First-principles data

crystal, symmetry, system, theory, remark, result
Mg2Pt3O8, C2/m, interstitial H, r2SCAN with HSE06 band edges, -, unpaired electrons (charge +1) 0.00; unpaired electrons (charge 0) 1; unpaired electrons (charge -1) 0.00
CaAu₂Al, P6₃/mmc, lattice fixed to that of CaCu₂Al, LDA, -, density of states within about 0.2 eV of the Fermi level 0.414 states/eV per atom
YMgPd₅As₂, P4/mmm, -, r2SCAN, -, mean Bader charge (Y) 1.83 e; mean Bader charge (Mg) 1.60 e; mean Bader charge (Pd) -0.53 e; mean Bader charge (As) -0.39 e
Ir(111)/SiC(112̄0) (4H structure) interface, -, -, r2SCAN+rVV10, this method failed its lab check, work of separation 3.59 J/m²; work of adhesion (at most twice the metal's surface energy) 3.59 J/m²; contact angle 76 degrees
YZr₂Ni, P4mm, -, PBEsol, -, density of states within about 0.2 eV of the Fermi level 1.026 states/eV per atom; mean Fermi velocity 2.906 10⁵ m/s; shear modulus (Hill average) 37.08 GPa; Young's modulus (Hill average) 97.30 GPa; elastic constant C11 162.0 GPa; elastic constant C12 43.81 GPa
Ca₃LaIr, C2/m, -, r2SCAN, "metallic, and in good metals electrons carry most of the heat", bulk over shear modulus 1.97; longitudinal sound speed 3.29 km/s; transverse sound speed 1.81 km/s; mean sound speed 2.02 km/s; Debye temperature 184 K; minimum lattice thermal conductivity 0.36 W/(m K)
CuPd₂F₆, P4₂/mnm, -, r2SCAN shifted to the HSE06 gap, -, refractive index at long wavelengths 1.80; electronic permittivity 3.24; refractive index at 589 nm 1.86; birefringence at long wavelengths 0.012; birefringence at 589 nm 0.020; Abbe number 16
Sb2OS2, P4/nmm, 121Sb Mössbauer spectrum, r2SCAN+rVV10, -, mean isomer shift against InSb -7.34 mm/s
MgTl₂Se₄, P4̄2m, -, PBEsol, doubtful: the gap is so narrow that the bands may be inverted, mean electron mass 0.05 electron masses
CdCN₂, R3̄m, "vacant Cd site, host decomposition products as atomic reservoirs", r2SCAN with HSE06 band edges, further charges may be stable, formation energy with Fermi level at valence band top (charge +2) 4.52 eV; formation energy with Fermi level at valence band top (charge +1) 5.13 eV; formation energy with Fermi level at valence band top (charge 0) 4.18 eV; formation energy with Fermi level at valence band top (charge -2) 5.32 eV
SrMg2Te3, P-3m1, -, optB88-vdW, -, hole mass (harmonic mean over directions) 0.298 m_e
CaIrB, P6̄m2, -, r2SCAN, -, field gradient Vzz (Ca) -4.15 ×10²¹ V/m²; field gradient's asymmetry (Ca) 0.00; quadrupole coupling size (Ca) 4.09 MHz; highest NQR line (Ca) 0.877 MHz; field gradient Vzz (B) 1.65 ×10²¹ V/m²; field gradient's asymmetry (B) 0.00
Zn₂SnSiAs₄, I4̄, -, r2SCAN, -, density 5.14 g/cm³; energy above competing phases 7 meV/atom; cohesive energy 3.06 eV/atom
CuGa₃As₂Te₂, P4̄m2, -, "HSE06 with spin-orbit coupling where it matters, averaged at 300 K, over all directions", -, mean hole mass in HSE06 0.35 mₑ
ZrTaNb₁₄, Cmmm, -, r2SCAN, -, permittivity at 633 nm (ε1) -3.7; permittivity at 633 nm (ε2) 15
Sc₆Ge₂AsTe₃, C2/m, -, r2SCAN, -, elastic constant (C11) 158 GPa; elastic constant (C12) 29.9 GPa; elastic constant (C13) 35.0 GPa; elastic constant (C22) 139 GPa; elastic constant (C23) 57.7 GPa; elastic constant (C33) 132 GPa